Calculated properties

tetragonal ScIr3 in I4/mmm, tetragonal by r²SCAN => (ρλ)_max (worst transport axis) 25.0 ×10⁻¹⁶ Ω m²
monoclinic Y3RuRh in P21/c, monoclinic by r²SCAN => (ρλ)_max (worst transport axis) 45.5 ×10⁻¹⁶ Ω m²